Simulation summary

[r2SCAN+rVV10] icosahedral boron arsenide (B6As): cell volume (hexagonal axes, Z = 6) = 386.0 Å³
[r²SCAN] Ag5ZnGa4 (C2/m): unit cell volume = 350.6 Å³, number of formula units Z = 2, volume per atom = 17.53 Å³
[PET-MAD-S 1.6 (machine-learned potential)] Sr2Ag2AsBi (P-6m2): unit cell volume (6 atoms) = 165.3 Å³
[r²SCAN] SrMgZnSn2 (I-4m2): cell volume V = 263.5 Å³, number of formula units Z = 2, volume per atom = 26.35 Å³
[PET-OMat-S+D3(BJ) (machine-learned potential)] ordered Mg0.75Zn0.25S (P-43m): unit cell volume (8 atoms) = 172.3 Å³, volume per atom = 21.54 Å³
[r²SCAN] Rh2Si (Pnma): volume of the unit cell = 157.8 Å³, number of atoms in the cell = 12
[r2SCAN+SOC] La2SbSe (C2/m): volume of the unit cell (8 atoms) = 254.6 Å³, volume per atom = 31.83 Å³
[SCAN+rVV10] BaB2ZrS3O3 (P1): unit-cell volume = 174.9 Å³, number of atoms in the cell = 10, volume per atom = 17.49 Å³
[SevenNet-l3i5 (machine-learned potential)] HfSiO4 (I-4m2): volume of the unit cell (12 atoms) = 138.3 Å³, volume per atom = 11.53 Å³
[GGA-PBEsol] ordered CdSe0.5Te0.5 (R3m): volume of the unit cell (hexagonal axes) = 372.9 Å³, number of atoms in the cell = 12, volume per atom = 31.07 Å³
[r2SCAN+rVV10] La2ZnBi4 (P-4m2): cell volume (Z = 1) = 212.8 Å³
[SG4] SrCaPtAu (F-43m): unit cell volume = 374.2 Å³, number of formula units Z = 4
[MS-B86bl] Nb5Ir (Cmmm): unit cell volume (12 atoms) = 204.1 Å³
[MACE-MPA-0 (machine-learned potential)] Ga2ScBN4 (Cm): volume of the unit cell (Z = 2) = 171.5 Å³, volume per atom = 10.72 Å³
[r²SCAN] Li3SmSb2 (P-3m1): conventional cell volume = 131.8 Å³, number of formula units Z = 1, volume per atom = 21.96 Å³
[r²SCAN] Mg3Ga2S6 (R-3m): unit cell volume (hexagonal axes) = 658.0 Å³, number of formula units Z = 3, volume per atom = 19.94 Å³
[PET-OMat-S (machine-learned potential)] ordered PtGe0.5Si0.5 (P21/m): unit cell volume = 128.8 Å³, number of atoms in the cell = 8
[r²SCAN] Sr2BiAuO6 (C2/m): unit cell volume = 302.6 Å³, number of atoms in the cell = 20, volume per atom = 15.13 Å³
[r²SCAN] AgAlGeO4 (C2): unit cell volume = 600.9 Å³, number of formula units Z = 6, volume per atom = 14.31 Å³
[r²SCAN] Zr2W3Al (R-3m): unit-cell volume (hexagonal axes) = 326.3 Å³, number of formula units Z = 3, volume per atom = 18.13 Å³
[r2SCAN+D3(BJ)] AgSbAsF12 (P1): cell volume V (Z = 1) = 203.4 Å³
[GFN1-xTB (tight binding)] Nb (R-3m): cell volume (hexagonal axes) = 173.1 Å³, number of atoms in the cell = 9
[r²SCAN] BeCd3Se2Te2 (Cmm2): unit cell volume = 456.3 Å³, number of atoms in the cell = 16
[PET-OMAD-S (machine-learned potential)] CrW (Pm-3m): unit-cell volume = 26.90 Å³, number of atoms in the cell = 2